Within HSE06, the neutral barium vacancy in BaSrZnWO6 (F-43m) (40-atom cell) is found to have a net spin moment of the cell of 2 μB.
Within rev-vdW-DF2, Sb substituting for Se in CdAl4P4Se (R3m) (1 in 4) (remark: doubtful: the moment doesn't fit the electron count, so bands are partly filled on this k-mesh) is found to have a net spin moment of the cell of 0.552 μB and a largest spin moment on one atom of 0.131 μB.
Within HLE17, gallium on the manganese site in CaMnF6 (Fm-3m) (1 in 4) is found to have a net spin moment of the cell of 8 μB and a largest spin moment on one atom of 2.874 μB.